Simulation summary

At the r2SCAN level, HfCoIn5 [P4/mmm] shows a unit cell volume (Z = 1) of 144.9 Å³.

According to PET-OMat-S (machine-learned potential), Pd2Ca2Ge [Fdd2] has a unit cell volume of 878.7 Å³, a number of formula units Z of 8 and a volume per atom of 21.97 Å³.

At the PET-OMAD-S (machine-learned potential) level, NaRb2P [P63/mmc] shows a unit cell volume of 264.6 Å³ and a number of formula units Z of 2.

At the r²SCAN+rVV10 level, rock-salt vanadium carbide shows a unit cell volume (Z = 4) of 71.02 Å³ and a volume per atom of 8.878 Å³.

According to PET-OMat-S (machine-learned potential), InAu [Cmmm] has a unit cell volume of 86.75 Å³ and a number of atoms in the cell of 4.

At the revTPSS level, MnTa2Ti [P4/mmm] shows a unit cell volume (Z = 1) of 61.90 Å³ and a volume per atom of 15.48 Å³.

At the r2SCAN level, Al2CuNiIr2 [P4mm] shows a unit cell volume of 152.4 Å³ and a number of atoms in the cell of 12.

According to r2SCAN, AuPd5H4 [C2/m] has a unit cell volume of 214.6 Å³ and a number of atoms in the cell of 20.

At the MACE-MPA-0+D3(BJ) (machine-learned potential) level, SnAl2BaO6 [I-42m] shows a unit cell volume (20 atoms) of 224.8 Å³.

According to r²SCAN+rVV10, In2SrSe2 [R-3m] has a unit cell volume (hexagonal axes, Z = 3) of 436.1 Å³.

At the PBEsol level, Cs2SH2Br4 [I4/mmm] shows a unit cell volume of 559.3 Å³ and a number of atoms in the cell of 18.

According to r2SCAN, jadeite-type AlNaGe2O6 [C2/c] has a unit cell volume of 442.4 Å³ and a number of atoms in the cell of 40.